Computed values

We ran r2SCAN+U, for one domain at 0 K on the zinc manganese iron oxide Zn3MnFe8O16 [P-4m2, tetragonal] and found that its absolute value of the piezoelectric charge constant d33 along the c axis is 0.0 pC/N.